DFT results

Q: What does DFT (r2SCAN) give for MgPdTeO6 [P-31c]?
A: The Te–O nearest-neighbor distance is 1.93 angstrom, the Pd–O nearest-neighbor distance is 1.99 angstrom and the Mg–O nearest-neighbor distance is 2.15 angstrom.

Task: estimate the DFT (r2SCAN) result for Nb4RhPt3 intermetallic [P4/mmm].
Answer: reflectance at 450 nm 57 %, reflectance at 550 nm 64 %, reflectance at 633 nm 64 % and reflectance at 650 nm 64 %